1. NiO8S2Sr (space group No. 148), T/K = 300: r2SCAN+U median free path (heat carriers) 9.7 nm, median speed (heat carriers) 2.7 km/s, median lifetime (heat carriers) 3.2 ps